NiPtFeMn [P3m1]
functional: PBEsol
remark: doubtful
net moment per formula unit: 0.33 μB

Tc2NbSb [Fm-3m]
functional: r2SCAN
net moment per formula unit: 0.00 μB

Zn2TeO5 [C2/c]
functional: HSE06
net moment per formula unit: 0.00 μB

TlScLi2 [P4/nmm]
functional: r2SCAN
net moment per formula unit: 0.00 μB

Be2SrK2F8 [R-3m]
functional: r2SCAN
net moment per formula unit: 0.00 μB

BeTl2SiTe4 [I-42m]
functional: r²SCAN+rVV10
net moment per formula unit: 0.00 μB

6R-TaS2 [R3m]
functional: r²SCAN+rVV10
net moment per formula unit: 0.25 μB

Mn3V2 [I4/mmm]
functional: r2SCAN
net moment per formula unit: 0.00 μB

Pd3Ca2Ge4 [Cmce]
functional: r2SCAN
net moment per formula unit: 0.00 μB

CdMgCa2As2Cl2 [P3m1]
functional: r2SCAN
net moment per formula unit: 0.00 μB

Y-211 (CuY2BaO5)
functional: PBE+D3
remark: in its own antiferromagnetic order
net moment per formula unit: 0.00 μB

SnMoZr2Te8 [P2/m]
functional: WC
remark: another spin order may be lower
net moment per formula unit: 0.91 μB

AuLa4Te3 [Cmmm]
functional: r²SCAN+rVV10
net moment per formula unit: 0.63 μB

RbMgBi [P4/nmm]
functional: r²SCAN+rVV10
net moment per formula unit: 0.00 μB

Bi3Li3Te2O12 [Ia-3d]
functional: r2SCAN
net moment per formula unit: 0.00 μB

FeGdSi [P4/nmm]
functional: r2SCAN
net moment per formula unit: 5.39 μB

Y2SbTe [P4/mmm]
functional: r²SCAN+rVV10
net moment per formula unit: 0.00 μB

Cu10Hg3Zn2Sn5S20 [C2]
functional: HSE06
net moment per formula unit: 0.00 μB

BiZn24V15O64 [Cm]
functional: r2SCAN
net moment per formula unit: 0.00 μB

Cr4Mg2ScLiSi4 [P4mm]
functional: r2SCAN
net moment per formula unit: 0.00 μB

OsFeO4 [P2/c]
functional: r2SCAN
net moment per formula unit: 0.00 μB

Al5Ni2Fe3 [R-3m]
functional: r2SCAN
net moment per formula unit: 0.00 μB

FeCoSb [F-43m]
functional: r2SCAN
net moment per formula unit: 4.00 μB

CaPd4Al [P4/mmm]
functional: r2SCAN
net moment per formula unit: 0.00 μB

Li7PbBi7ZnCl32 [P-4]
functional: r²SCAN+rVV10
net moment per formula unit: 0.00 μB

Co2YMg2 [I4/mmm]
functional: AM05
net moment per formula unit: 0.48 μB

Mg2Ni9O13 [C2/m]
functional: r2SCAN
net moment per formula unit: 13.99 μB

MoV2TaO6 [R3]
functional: LDA
remark: other calculations of this phase find no net moment
net moment per formula unit: 2.59 μB

CrLiS2 [P-3m1]
functional: r2SCAN
remark: not the ground state
net moment per formula unit: 3.0 μB

Nb10ZrN [P4/nmm]
functional: r2SCAN
net moment per formula unit: 0.00 μB

Sn3Mn [P-1]
functional: r2SCAN
net moment per formula unit: 0.00 μB

CoMnVTi [P4mm]
functional: PBE
net moment per formula unit: 0.81 μB